Simulation summary

Sc3Sn4 [Cmcm] | r2SCAN meta-GGA | mean net atomic charge of Sc from Bader analysis: 1.46 e | mean net atomic charge of Sn from Bader analysis: -1.10 e
Ir4PdAl5 [#123] | r2SCAN meta-GGA | mean net atomic charge of Ir from Bader analysis: -2.36 e | mean net atomic charge of Pd from Bader analysis: -1.59 e | mean net atomic charge of Al from Bader analysis: 2.21 e
Sc4SnCBi [Cmcm] | r2SCAN meta-GGA | mean net atomic charge of Sc from Bader analysis: 1.53 e | mean net atomic charge of Sn from Bader analysis: -2.03 e | mean net atomic charge of C from Bader analysis: -2.32 e | mean net atomic charge of Bi from Bader analysis: -1.77 e
Ca2Ni7 [R-3m] | r2SCAN meta-GGA | mean net atomic charge of Ca from Bader analysis: 1.31 e | mean net atomic charge of Ni from Bader analysis: -0.37 e